Simulation summary

Mg6AuAg (space group I4/mmm) / PET-OMat-S (machine-learned potential) / volume of the unit cell (16 atoms) 322.0 Å³
Th2Co2In (space group P4/mbm) / r²SCAN / volume of the unit cell 207.6 Å³ / number of formula units Z 2 / volume per atom 20.76 Å³
Sn3PtS8 (space group P-3m1) / r2SCAN+D3(BJ)-ATM+SOC / volume of the unit cell (12 atoms) 265.3 Å³ / volume per atom 22.11 Å³
BaMg2Bi2 (space group P-3m1) / r2SCAN+rVV10 / volume of the unit cell 168.9 Å³ / number of formula units Z 1
NbW2Si6 (space group Fmmm) / GGA-PBEsol / volume of the unit cell 493.5 Å³ / number of atoms in the cell 36
Zr2RuCu (space group Fm-3m) / r²SCAN / volume of the unit cell (16 atoms) 277.9 Å³
Mo2InC (space group R3m) / r²SCAN / volume of the unit cell (hexagonal axes) 175.0 Å³ / number of formula units Z 3
V4C2InSn (space group P-6m2) / MACE-MPA-0 (machine-learned potential) / volume of the unit cell 108.7 Å³ / number of formula units Z 1 / volume per atom 13.59 Å³